Computed values

NiAl7 (I4/mmm) by optB86b-vdW → unit-cell volume (Z = 2) 242.8 Å³, volume per atom 15.18 Å³
Mn4HgSTe4 (R3m) by HSE12 (remark: not the ground state) → unit-cell volume (hexagonal axes) 939.0 Å³, number of formula units Z 3
Hf₂Ti₇C₆ (hafnium titanium carbide) (P1) by GGA-PBEsol → unit-cell volume 186.9 Å³, number of atoms in the cell 15, volume per atom 12.46 Å³
LaV₂O₆ (lanthanum vanadium oxide) (C2/m) by SevenNet-0 (machine-learned potential) (remark: doubtful: it relaxed to a cell whose proportions differ from the given one's by over 8%) → unit-cell volume 301.4 Å³, number of atoms in the cell 18
La3Mn2N6 (I4/mmm) by r2SCAN meta-GGA → unit-cell volume (22 atoms) 300.3 Å³
Pb2TeSe (R-3m) by r²SCAN+rVV10 → unit-cell volume (hexagonal axes) 377.4 Å³, number of formula units Z 3
Mo4AlC2As (P-6m2) by r2SCAN meta-GGA → unit-cell volume (Z = 1) 106.9 Å³
BaTiV₂O₈ (barium titanium vanadium oxide) (P3̄m1) by GGA-PBEsol → unit-cell volume 184.0 Å³, number of formula units Z 1, volume per atom 15.33 Å³
Hf-Cu-Sn compound Hf₅CuSn₃ (P6₃/mcm) by GGA-PBEsol → unit-cell volume (18 atoms) 358.4 Å³
CdI2-type SiS₂ by DFT-LDA → unit-cell volume (Z = 1) 52.37 Å³, volume per atom 17.46 Å³
Cu1 Sb3 Si2 (Cc) by r2SCAN meta-GGA → unit-cell volume 633.6 Å³, number of atoms in the cell 24
Cs₂Te (cesium telluride) (Pnma) by r²SCAN+rVV10 → unit-cell volume 583.0 Å³, number of atoms in the cell 12, volume per atom 48.58 Å³